At the DFT-r2SCAN level, N1 W1 Zr1 (P31m) shows a unit cell volume of 123.7 Å³ and a number of atoms in the cell of 9. At the PET-OMAD-S (machine-learned potential) level, Ge4 Se1 Sn1 Te4 (R3m) shows a unit cell volume (hexagonal axes) of 785.8 Å³ and a number of formula units Z of 3. At the DFT-r2SCAN level, wurtzstannite silver zinc tin sulfide shows a unit cell volume (16 atoms) of 367.5 Å³. At the DFT-r2SCAN level, IrNi3Si8 (P4/mmm) shows a unit cell volume (Z = 1) of 162.2 Å³. At the PET-MAD-S 1.6 (machine-learned potential) level, CdTe (cadmium telluride) (P6_3/mmc) shows a unit cell volume of 135.1 Å³ and a number of atoms in the cell of 4. At the r²SCAN+rVV10 level, CrO(PO4) (P4/n) shows a unit cell volume of 152.3 Å³ and a number of atoms in the cell of 14. According to r²SCAN+U, Cr2 Cs1 Fe1 O8 (P-3) has a unit cell volume (Z = 1) of 200.4 Å³ and a volume per atom of 16.70 Å³. According to r²SCAN+rVV10, Hg1 Se2 W1 (P6_3/mmc) has a unit cell volume (Z = 2) of 180.2 Å³. At the GFN1-xTB (tight binding) level, Mo6 S8 Sn1 (R-3) shows a unit cell volume (hexagonal axes) of 843.7 Å³ and a number of formula units Z of 3. At the DFT-PBE level, As2 Co2 Sr1 (I4/mmm) shows a unit cell volume of 186.3 Å³ and a number of formula units Z of 2. At the DFT-PBE level, wurtzite cadmium selenide shows a unit cell volume of 120.9 Å³, a number of formula units Z of 2 and a volume per atom of 30.23 Å³. At the GAM level, Ag1 Au1 Hf1 Zr1 (P4mm) shows a unit cell volume (Z = 1) of 81.61 Å³. At the DFT-r2SCAN level, Ca3 Li1 O6 Os1 (R-3c) shows a unit cell volume (hexagonal axes) of 797.3 Å³ and a number of atoms in the cell of 66. At the DFT-HSE06 level, Al2Si2O7 (C2/m) shows a unit cell volume (Z = 2) of 214.1 Å³ and a volume per atom of 9.730 Å³. According to DFT-PBEsol, Pd4Te7Se (R3) has a unit cell volume (hexagonal axes, 36 atoms) of 831.9 Å³ and a volume per atom of 23.11 Å³. At the DFT-r2SCAN level, Ta5Cd2C3 (R-3m) shows a unit cell volume (hexagonal axes, 30 atoms) of 440.9 Å³. At the DFT-r2SCAN level, Hf2 Ni5 P3 (Cmc2_1) shows a unit cell volume of 506.8 Å³ and a number of formula units Z of 4. According to DFT-r2SCAN, Ca3 N4 Np1 (I4/mmm) has a unit cell volume of 232.8 Å³ and a number of formula units Z of 2. According to DFT-r2SCAN, ordered Zn0.75Cd0.25Te (P-43m) has a unit cell volume of 241.2 Å³ and a number of atoms in the cell of 8. At the DFT-r2SCAN level, Ti3V3C4 (P3m1) (remark: doubtful) shows a unit cell volume (10 atoms) of 113.7 Å³ and a volume per atom of 11.37 Å³. According to DFT (LDA), TlSrHg2 (Fm-3m) has a unit cell volume of 393.6 Å³ and a number of formula units Z of 4. According to DFT-PBEsol, O6 Pb2 Si1 Zr1 (P4mm) has a unit cell volume of 123.6 Å³, a number of formula units Z of 1 and a volume per atom of 12.36 Å³. At the DFT-HSE06 level, Cd2 Cu1 Ga1 S3 Te1 (Cm) shows a unit cell volume (16 atoms) of 387.8 Å³. At the DFT (LDA) level, ordered AlTe0.75Se0.25At (P1) shows a unit cell volume (12 atoms) of 417.7 Å³.